Calculations on Cu5 Mg1 O6 in P3m1, #156 with r2SCAN (remark: another spin order may be lower) yield a magnetic moment of 4.96 μB per formula unit.
Calculations on Cl1 K1 O3 Si1 in R3m, #160 with r2SCAN+rVV10 yield a total magnetic moment per formula unit of 0.00 μB.
Calculations on I-copper tungsten sulfide in I-42m, #121 with r2SCAN+rVV10 yield a total magnetic moment per formula unit of 0.00 μB.
Calculations on F3 Pb2 in Pmc2_1, #26 with r2SCAN+rVV10 yield a net magnetic moment of 0.00 μB/formula unit.
Calculations on AuCd in P213 with r2SCAN yield a M_tot per f.u. of 0.00 μ_B.
Calculations on Ac1 S3 Sb1 in P2_1/c, #14 with r2SCAN+rVV10 yield a magnetic moment per formula unit of 0.00 μB.
Calculations on Al1 K1 Si1 in P6_3/mmc, #194 with r2SCAN+rVV10 yield a total spin moment of 0.00 μB per formula unit.
With BEEF-vdW, we obtain for plutonium monoarsenide in Fm-3m, #225 (remark: other calculations of this phase find no net moment) a magnetic moment of 5.0 μB per formula unit.
With rev-vdW-DF2, we obtain for tellurium disulfide in P-3, #147 a total magnetic moment per formula unit of 0.00 μB.
With HSE06, we obtain for Au2 Ir2 Ni1 in R-3m, #166 (remark: another spin order may be lower) a total magnetic moment of 0.68 μB per formula unit.
With vdW-DF2, we obtain for MnCrTi2O6 in R3 (remark: another spin order may be lower) a net magnetic moment of 7.0 μB/formula unit.
Calculations on Ba2 Ca1 F8 in Cm, #8 with r2SCAN yield a total magnetic moment of 2.00 μB per formula unit.
Calculations on B1 C1 Th1 in P4_122, #91 with r2SCAN yield a total magnetic moment of 0.00 μB/formula unit.
With PBE, we obtain for TiRuAl in I4mm (remark: another spin order may be lower) a total magnetic moment per formula unit of 0.78 μB.
With r2SCAN, we obtain for Li2CaZrO4 in I-4m2 a net moment per formula unit of 0.00 μB.
Calculations on Co4 Mg1 Y1 in F-43m, #216 with r2SCAN yield a net moment of 5.57 μB/formula unit.
With r2SCAN, we obtain for Mg4VO5 in I4/m a total magnetic moment of 0.00 μB per formula unit.
Calculations on rhenium selenide sulfide in P-1, #2 with r2SCAN+rVV10 yield a total magnetic moment of 0.00 μB per formula unit.
With HSE06, we obtain for Hf2 O8 Sn1 V1 in Cmm2, #35 (remark: another spin order may be lower) a total spin moment per formula unit of 1.00 μB.
Calculations on Gd2Co2Si5Ge in Amm2 with HSE06 (remark: another spin order may be lower) yield a total spin moment of 13.94 μB per formula unit.
With r2SCAN, we obtain for B4 Ni4 Ta3 W1 in Pmn2_1, #31 a net magnetic moment of 0.00 μB per formula unit.
With r2SCAN, we obtain for Au4 Cu5 Rh1 in P4/mmm, #123 a total magnetic moment of 0.00 μB per formula unit.
Calculations on Ir4SnB2 in I4/mcm with r2SCAN yield a total spin moment of 0.00 μB per formula unit.
Calculations on Bi1 Na1 O6 V2 in P4mm, #99 with r2SCAN yield a magnetic moment of 2.0 μB per formula unit.
With r2SCAN+rVV10, we obtain for cobalt manganite in Cm, #8 a total spin moment of 3.00 μB/formula unit.
With PBEsol, we obtain for C1 Ta2 Zn3 Zr3 in P6_3/mcm, #193 a net moment per formula unit of 0.00 μB.
Calculations on monoclinic chromous sulfide with r2SCAN0 (remark: in its own antiferromagnetic order) yield a net moment of 0.00 μB/formula unit.
Calculations on Bi1 I1 Th1 in P4/nmm, #129 with r2SCAN+rVV10 yield a magnetic moment of 0.00 μB/formula unit.
Calculations on LiCu2VF7 in C2/c with r2SCAN (remark: another spin order may be lower) yield a net moment per formula unit of 2.28 μB.
Calculations on MgGe(BO3)2 in P2/c with r2SCAN yield a net moment per formula unit of 0.00 μB.
Calculations on Cu2 Li1 Na1 Se2 Sn4 Te4 in P3m1, #156 with HSE06 yield a magnetic moment of 0.00 μB/formula unit.
With r2SCAN, we obtain for Ba3Ti2Tc2O11 in Cmm2 a total magnetic moment of 0.00 μB per formula unit.